DFT results

r2SCAN meta-GGA gives tetragonal MoRe2O9 (space group P4/mmm, no. 123) a unit cell volume (12 atoms) of 161.2 Å³.